La3LuO6 [No. 206]
functional: r2SCAN
enthalpy of formation: -3.69 eV/atom

BiO3Zn [No. 2]
functional: r2SCAN
enthalpy of formation: -1.24 eV/atom

BeMg3O8Si2 [No. 146]
functional: r2SCAN
enthalpy of formation: -3.03 eV/atom

Cd3Mg2Se3Te2 [No. 160]
functional: PBEsol
enthalpy of formation: -0.70 eV/atom

ordered Zr0.5Ti0.5O2 [No. 88]
functional: r2SCAN
enthalpy of formation: -3.52 eV/atom
measured: ZrTiO4 (Pbcn): formation enthalpy -2024.1 kJ/mol (298 K)

Pd5SnTe2 [No. 139]
functional: r2SCAN+D3(BJ)-ATM+SOC
enthalpy of formation: -0.45 eV/atom

Ca4Zn3Cu3Al2 [Pm]
functional: HSE06
enthalpy of formation: -0.23 eV/atom

C3Mn2Y2 [No. 12]
functional: r2SCAN
enthalpy of formation: -0.35 eV/atom

SrSeO4 (strontium selenate) [No. 141]
functional: r2SCAN+rVV10
enthalpy of formation: -1.88 eV/atom
measured: SrSeO4 (monoclinic, P21/c): formation enthalpy -1156 kJ/mol

Cu2ScTe4Y [No. 10]
functional: r2SCAN+rVV10
enthalpy of formation: -0.97 eV/atom

ordered Si0.5Ge0.5C [No. 40]
functional: PBEsol
enthalpy of formation: 0.80 eV/atom

ordered SrTe0.5S0.5 [No. 123]
functional: r2SCAN+rVV10
enthalpy of formation: -2.16 eV/atom

Nb3Pt8Zr [No. 71]
functional: LAK
remark: doubtful: it includes the strain energy of another functional's geometry
enthalpy of formation: -0.84 eV/atom

V2ZrTaW4Si4 [Amm2]
functional: r2SCAN
enthalpy of formation: -0.36 eV/atom

CaCdK2Sb2 [No. 115]
functional: r2SCAN+rVV10
enthalpy of formation: -0.78 eV/atom

AgBaS6Sn2 [No. 15]
functional: r2SCAN+rVV10
enthalpy of formation: -0.77 eV/atom

ZrGeO4 (zirconium orthogermanate) [No. 141]
functional: AM05
remark: doubtful: it includes the strain energy of another functional's geometry
enthalpy of formation: -2.50 eV/atom

GeO3Y [No. 9]
functional: r2SCAN
enthalpy of formation: -2.70 eV/atom

Mo6S8Sm [No. 148]
functional: r2SCAN
enthalpy of formation: -1.08 eV/atom

NbSi4Ti2Zr [No. 6]
functional: AM05
enthalpy of formation: -0.86 eV/atom

CrV [No. 74]
functional: r2SCAN
enthalpy of formation: 0.04 eV/atom

21R hexagonal perovskite Ba7Ca2Mn5O20
functional: r2SCAN+U
enthalpy of formation: -2.64 eV/atom

CrCl3 (chromic chloride) [No. 12]
functional: vdW-DF-cx
enthalpy of formation: -1.28 eV/atom
measured: formation enthalpy -560 kJ/mol (monoclinic)

Co2GaMg3 [No. 123]
functional: PBEsol
enthalpy of formation: 0.13 eV/atom

GeIn3Sc4 [No. 25]
functional: r2SCAN
enthalpy of formation: -0.53 eV/atom

Zr2LiAu [P4/mmm]
functional: PET-MAD-S 1.6 (machine-learned potential)
remark: doubtful: it relaxed to a cell whose proportions differ from the given one's by over 8%
enthalpy of formation: -0.25 eV/atom

In3Ir2Mg3Pt [No. 189]
functional: r2SCAN
enthalpy of formation: -0.42 eV/atom

BaCa(CO3)2 (barium calcium carbonate) [No. 11]
functional: r2SCAN
enthalpy of formation: -2.44 eV/atom

AsBe4K4P3 [No. 44]
functional: PBEsol
enthalpy of formation: -0.42 eV/atom

Cs3H6RbTl2 [No. 164]
functional: r2SCAN+rVV10
enthalpy of formation: -0.22 eV/atom

VMoO5 (vanadyl molybdate) [No. 85]
functional: PBE
enthalpy of formation: -2.15 eV/atom

HInKSb [No. 160]
functional: r2SCAN+rVV10
enthalpy of formation: -0.36 eV/atom